Computed values

r²SCAN predicts that Hf₅Ge₃ in No. 193 (spin-paired calculation) has a volume of 19 Å^3/atom.